Q: What does HSE06 hybrid DFT give for LiMgBN2 [I-4m2]?
A: The theoretical least direct gap is 4.70 eV.

Task: estimate the py-sc-fermi, on r²SCAN+rVV10's energies with HSE06's band edges result for K2LiInAs2 [Cmce].
Answer: log10 of the dissolved donor atoms per cm³ 17.5

Q: What does r2SCAN meta-GGA give for CuZn2AlSe4 [I-42m]?
A: The highest mode slope is 6.5 cm-1/GPa, the highest mode Gruneisen parameter is 1.27, the least Gruneisen parameter of modes from 50 cm-1 is -1.0 and the bulk modulus is 68 GPa.

Q: What does HSE06 hybrid DFT give for arsenopyrite-type RuSbS (remark: with a line 73% as strong at 318 cm⁻¹)?
A: The strongest Raman line between 150 and 450 cm⁻¹ in HSE06 is 328 cm⁻¹.